Simulation summary

* β-tellurium(IV) oxide, O vacancy defect (Vac$_{\mathrm{O}}$), 8c site at fractional coordinates (0.21, 0.08, 0.67), growth optimized for forming this defect: r²SCAN+rVV10 with HSE06 band edges (remark: further charges may be stable) midgap formation energy 1.27 eV
* Gd$_4$O$_4$(BO$_3$)Cl (space group P2$_1$/c): r²SCAN atomic volume 15 Å3/atom
* Li2FeSiO4 (space group Pmn21): r²SCAN+U site magnetic moment (max.) 3.34 μB, magnetisation μ$_{0M}$ 0.00 T, energy of the lowest non-ferromagnetic order relative to the ferromagnetic state -4 meV per magnetic atom
* chalcopyrite-type CuPN$_2$, Cu vacancy defect (Vac$_{\mathrm{Cu}}$): r²SCAN with HSE06 band edges (remark: further charges may be stable) zero-phonon line energy E$_{ZPL}$ for capture of an electron by the defect with charge 0 2.74 eV, d$_{FC}$ (electron capture, initial charge state 0) 0.27 eV, average phonon energy for electron capture in charge state 0 93 meV, lower-bound Huang-Rhys factor for capture of an electron by the defect with charge 0 2.9, classical barrier for nonradiative electron capture in the 0 charge state 5.67 eV, vertical emission energy for radiative electron capture by the 0 state 2.47 eV
* V$_4$AuGa (space group Cmmm): MACE-MPA-0 (machine-learned potential) formation energy -0.1 eV atom⁻¹
* Sn$_5$PSe$_4$ (space group I4/mmm): r²SCAN+rVV10 n(Sn 5s) per atom summed over filled states 1.8, mean energy of the filled tin 5s states measured from the Fermi level -6.13 eV, n(Sn 5p) per atom summed over filled states 1.8, n(P 3p) per atom summed over filled states 3.7, mean energy of the filled phosphorus 3p states measured from the Fermi level -3.01 eV, n(Se 4p) per atom summed over filled states 4.5
* scandium orthovanadate (space group P2/c): r²SCAN m$_e$* 4.10 m_0
* K2Pr4O2Cl9 (space group P21/m): r²SCAN+rVV10 (remark: has imaginary modes) largest imaginary phonon frequency -15 cm⁻¹, maximum phonon frequency 530 cm⁻¹
* CaEu$_2$UN$_4$ (space group I4/mmm): r²SCAN atomic volume 16 Å3/atom
* ordered Ta$_{0.5}$Nb$_{0.5}$Ni$_2$Ir (space group Amm2): r²SCAN average net Bader charge per Ta atom 1.53 e, average net Bader charge per Nb atom 1.47 e, average net Bader charge per Ni atom -0.25 e, average net Bader charge per Ir atom -1.00 e
* Pt$_6$InGe (space group I$\bar{4}$2m): r²SCAN mean density of states in a window of roughly ±0.2 eV centred on E$_F$ 0.487 states/eV per atom
* ScZrNi$_2$ (space group P4/mmm): HSE06 lowest zone-center optical phonon frequency (negative if imaginary) 105.2 cm⁻¹
* Ca$_2$NiTiO$_6$ (space group R$\bar{3}$): r²SCAN+U average energy of the polar longitudinal-optic modes 72 meV
* ScGaAl2N4 (space group P2/m): PBEsol v$_t$ (polycrystal) 5.737 km/s, Debye temperature Θ$_D$ from the average sound velocity 897.7 K
* Ca$_3$Sn (space group P6$_3$/m): r²SCAN CIELAB lightness L* 78, CIELAB a* (+ red, − green) -8, b* 2, CIELAB chroma C* 8
* bilayer with PtSSe on top of MoTeSe: HSE06 with r²SCAN's spin-orbit shift calculated band gap E$_g$ of MoTeSe 1.59 eV, calculated band gap E$_g$ of PtSSe 2.11 eV